Computed values

formula & symmetry & functional & result \\
\hline
Ti6Al2C & Fm-3m, no. 225 & r2SCAN & unit cell volume 558.2 Å³; number of atoms in the cell 36 \\
NiCl2 & P63mc, no. 186 & LDA & unit cell volume (Z = 2) 107.8 Å³; volume per atom 17.96 Å³ \\
Cu2CrS4 & P-42m, no. 111 & BEEF-vdW & unit cell volume 156.7 Å³; number of atoms in the cell 7; volume per atom 22.39 Å³ \\
Au2ZnSiS4 & I-42m & r2SCAN & unit cell volume 327.1 Å³; number of atoms in the cell 16 \\
ordered CdSe0.5Te0.5 & Ima2, no. 46 & bond-order (force field) & unit cell volume (32 atoms) 979.9 Å³ \\
Hf4CoZn & P4/mmm, no. 123 & HSE06 & unit cell volume 115.3 Å³; number of atoms in the cell 6 \\
LaY3O6 & Cm, no. 8 & HSE06 & unit cell volume 284.2 Å³; number of formula units Z 2; volume per atom 14.21 Å³ \\
Au3Sn & Fm-3m, no. 225 & LDA & unit cell volume (Z = 4) 290.8 Å³ \\